orthorhombic Sn2La (space group Cmmm) / r2SCAN meta-GGA / lightness (L*): 78 / a* value: 2 / b* (CIELAB color): 0.00 / CIELAB chroma C*: 2
Au2ZnAl (space group Cm) / r2SCAN meta-GGA / lightness (L*): 87 / a* value: 3 / b* (CIELAB color): 3 / CIELAB chroma C*: 4
hexagonal GaMo4SiC2 (space group P-6m2) / r2SCAN meta-GGA / lightness (L*): 80 / a* value: 2 / b* (CIELAB color): 11 / CIELAB chroma C*: 11
tetragonal Ir4MgSi6 (space group I-42m) / r2SCAN meta-GGA / lightness (L*): 65 / a* value: -1 / b* (CIELAB color): -1 / CIELAB chroma C*: 1
cubic BiIn7 (space group Fm-3m) / r2SCAN meta-GGA / lightness (L*): 94 / a* value: -1 / b* (CIELAB color): 1 / CIELAB chroma C*: 1
cubic TaFe2Ge (space group Fm-3m) / r2SCAN meta-GGA / lightness (L*): 75 / a* value: 1 / b* (CIELAB color): 2 / CIELAB chroma C*: 2
cubic Pd3ErS4 (space group Pm-3n) / r2SCAN meta-GGA / lightness (L*): 70 / a* value: 4 / b* (CIELAB color): 3 / CIELAB chroma C*: 4
cubic Zn2LaCa (space group Fm-3m) / r2SCAN meta-GGA / lightness (L*): 83 / a* value: -4 / b* (CIELAB color): -2 / CIELAB chroma C*: 5
AuCu3-type Pb3Pu / r2SCAN meta-GGA / lightness (L*): 88 / a* value: -1 / b* (CIELAB color): 5 / CIELAB chroma C*: 5
orthorhombic CuRhNiSc (space group Pmmm) / r2SCAN meta-GGA / lightness (L*): 82 / a* value: -3 / b* (CIELAB color): -1 / CIELAB chroma C*: 3
monoclinic La4P2SeBr (space group P2/m) / r2SCAN+rVV10 / lightness (L*): 43 / a* value: -4 / b* (CIELAB color): -18 / CIELAB chroma C*: 18
ScCo2B2C (space group I4/mmm) / r2SCAN meta-GGA / lightness (L*): 81 / a* value: -2 / b* (CIELAB color): 9 / CIELAB chroma C*: 10
tetragonal AlPd5Ge (space group P4/mmm) / r2SCAN meta-GGA / lightness (L*): 84 / a* value: -1 / b* (CIELAB color): 3 / CIELAB chroma C*: 3
tetragonal Cu2Zr3 (space group I4/mmm) / r2SCAN meta-GGA / lightness (L*): 80 / a* value: 0.00 / b* (CIELAB color): 3 / CIELAB chroma C*: 3
ScZrRh (space group Cmcm) / r2SCAN meta-GGA / lightness (L*): 79 / a* value: 1 / b* (CIELAB color): 7 / CIELAB chroma C*: 8
tetragonal Al5IrHf (space group P4/mmm) / r2SCAN meta-GGA / lightness (L*): 77 / a* value: 1 / b* (CIELAB color): 2 / CIELAB chroma C*: 3
La6PtAu5 (space group Immm) / r2SCAN meta-GGA / lightness (L*): 84 / a* value: -8 / b* (CIELAB color): 25 / CIELAB chroma C*: 26
tetragonal Al5Ir (space group I4/mcm) / r2SCAN meta-GGA / lightness (L*): 78 / a* value: 0.00 / b* (CIELAB color): 1 / CIELAB chroma C*: 1
tetragonal ZnCu2Pd9 (space group P4/mmm) / r2SCAN meta-GGA / lightness (L*): 85 / a* value: 1 / b* (CIELAB color): 2 / CIELAB chroma C*: 3
monoclinic Zn4Au2Y3 (space group C2/m) / r2SCAN meta-GGA / lightness (L*): 82 / a* value: -4 / b* (CIELAB color): 20 / CIELAB chroma C*: 21
orthorhombic Zn3Ir2Sr3 (space group Cmcm) / r2SCAN meta-GGA / lightness (L*): 78 / a* value: -2 / b* (CIELAB color): 0.00 / CIELAB chroma C*: 2
Cu8In3Sn (space group R3m) / r2SCAN meta-GGA / lightness (L*): 88 / a* value: -1 / b* (CIELAB color): 0.00 / CIELAB chroma C*: 1
Mg4PdPt2Au (space group R-3m) / r2SCAN meta-GGA / lightness (L*): 85 / a* value: -2 / b* (CIELAB color): 0.00 / CIELAB chroma C*: 2
TmRhGe (space group Pnma) / r2SCAN meta-GGA / lightness (L*): 73 / a* value: -4 / b* (CIELAB color): 2 / CIELAB chroma C*: 5